| Compound | Space group | Method | Result |
|---|---|---|---|
| AlCoFe6 | R-3m | r2SCAN | conventional cell volume (hexagonal axes) 282.5 Å³; number of atoms in the cell 24; volume per atom 11.77 Å³ |
| Sc12Co6Bi | Im-3 | r2SCAN | conventional cell volume (38 atoms) 730.0 Å³ |
| Al2Ga4SbAs5 | C2 | PET-MAD-S 1.6 (machine-learned potential) | conventional cell volume (Z = 2) 466.7 Å³ |
| PtCdO3 | R-3 | r2SCAN | conventional cell volume (hexagonal axes) 373.5 Å³; number of atoms in the cell 30 |